formula, space group, functional, result
PrN (praseodymium(III) nitride), No. 186, PBE, unit-cell volume 83.84 Å³; number of formula units Z 2
RbInGa₂, No. 44, r²SCAN, unit-cell volume (Z = 6) 681.8 Å³
WMn₂AlB₄, No. 47, r²SCAN, unit-cell volume 74.12 Å³; number of formula units Z 1; volume per atom 9.264 Å³
FrCaP, P4/nmm, r²SCAN+rVV10, unit-cell volume (Z = 2) 210.5 Å³